First-principles data

MnAu$_2$ in I4/mmm, no. 139 by GGA-PBEsol → magnetic moment 3.94 μB per formula unit
Ca4Sb2Te in I-42d by r2SCAN+rVV10 → magnetic moment 0.00 μB per formula unit
K$_2$Ca$_2$Si$_2$O$_7$ in P$\bar{3}$1m, no. 162 by r²SCAN → total spin moment 0.00 μB per formula unit
PdPt$_2$Cu in P4/mmm, no. 123 by r²SCAN → total magnetic moment per formula unit 0.47 μB
MgOsO4 in I41md by r²SCAN → total magnetic moment per formula unit 0.00 μB
MnIr$_3$ in Pm$\bar{3}$m, no. 221 by WC (remark: other calculations of this phase find no net moment) → net magnetic moment 2.06 μB/formula unit
NbVF6 in I4/mmm by optB86b-vdW+SOC → magnetic moment per formula unit 0.00 μB
Li5Mn3Fe2N5 in Pmn21 by DFT-LDA (remark: the magnetic order is undecided) → magnetic moment 1.87 μB per formula unit
Tl$_5$S$_2$Cl in I4/mcm, no. 140 by r2SCAN+rVV10 → magnetic moment 0.00 μB per formula unit
LiInSiS$_4$ in Imma, no. 74 by r2SCAN+rVV10 → net magnetic moment 0.00 μB/formula unit
CsV3O6(SeO3)2 in P63 by r²SCAN → total magnetic moment per formula unit 0.00 μB
Ca$_2$PdGe in Cmcm, no. 63 by r²SCAN → magnetic moment 0.00 μB/formula unit
RbNa$_2$Ce$_3$S$_6$ in C2/m, no. 12 by GGA-PBEsol (remark: another spin order may be lower) → net magnetic moment 3.0 μB per formula unit
AgIrF$_6$ in P$\bar{1}$, no. 2 by r²SCAN (remark: the magnetic order is undecided) → total spin moment 2.0 μB/formula unit
NaInBr$_4$ in P2$_1$2$_1$2$_1$, no. 19 by r²SCAN → total magnetic moment per formula unit 0.00 μB
NaYTiO$_4$ in Pnma, no. 62 by r²SCAN → total magnetic moment 0.00 μB/formula unit